Calculated properties

## orthorhombic BiGe4Te5 (space group #71)
r2SCAN+rVV10 results
magnetic moment: 0.00 μB per formula unit

## cubic TiMoPt4 (space group #216)
LAK results
remark: another spin order may be lower
total magnetic moment: 2.26 μB/formula unit

## monoclinic Lu2CoTcO6 (space group #11)
r2SCAN+U results
magnetic moment: 0.00 μB/formula unit

## monoclinic Ce4RhBr5 (space group #12)
r2SCAN+U results
magnetic moment: 0.45 μB per formula unit

## Co4Pd4Ni (space group I4/mmm)
PBEsol results
remark: another spin order may be lower
magnetic moment per formula unit: 9.38 μB

## orthorhombic Sc2Co2MnRuGe4 (space group #21)
rMS-RPBEl results
remark: not the ground state
total spin moment per formula unit: 2.91 μB

## Mn2CuMoO6 (space group R3)
optB88-vdW results
remark: another spin order may be lower
net magnetic moment: 6.92 μB/formula unit

## cubic Cu3SbS4 (space group #215)
r2SCAN results
magnetic moment: 0.00 μB/formula unit

## monoclinic Mn2Pd8Te (space group #12)
r2SCAN results
total spin moment: 0.00 μB per formula unit

## triclinic BaCa7Nb8F48 (space group #1)
r2SCAN results
remark: the magnetic order is undecided
total spin moment: 8.00 μB/formula unit

## tetragonal CoRhAu (space group #129)
LDA results
remark: another spin order may be lower
total magnetization: 1.88 μB per formula unit

## orthorhombic EuPtAl2 (space group #63)
r2SCAN results
remark: other calculations of this phase find no net moment
magnetic moment: 7.15 μB per formula unit